FeRh4Zn2Ge [P4/mmm] was studied in r2SCAN meta-GGA, where its permittivity at 633 nm (ε1) equals 6.3 and its permittivity at 633 nm (ε2) equals 25.
Within r2SCAN meta-GGA, CaNiGeH [P4/nmm] is found to have a permittivity at 633 nm (ε1) of -2.4 and a permittivity at 633 nm (ε2) of 10.
Cu3Zn4 [P63/m] was studied in r2SCAN meta-GGA, where its permittivity at 633 nm (ε1) equals -16 and its permittivity at 633 nm (ε2) equals 5.2.
Within r2SCAN meta-GGA, MgAu4Zn2Al [R-3m] is found to have a permittivity at 633 nm (ε1) of -17 and a permittivity at 633 nm (ε2) of 24.
MgIrCu [Imma] was studied in r2SCAN meta-GGA, where its permittivity at 633 nm (ε1) equals -3.9 and its permittivity at 633 nm (ε2) equals 17.
Within r2SCAN+U, CaNi7O12 [Im-3] is found to have a permittivity at 633 nm (ε1) of 0.90 and a permittivity at 633 nm (ε2) of 7.8.
LiIr3 [Imm2] was studied in r2SCAN meta-GGA, where its permittivity at 633 nm (ε1) equals -5.0 and its permittivity at 633 nm (ε2) equals 36.
SrAgZn3 [Cmcm] was studied in r2SCAN meta-GGA, where its permittivity at 633 nm (ε1) equals -16 and its permittivity at 633 nm (ε2) equals 12.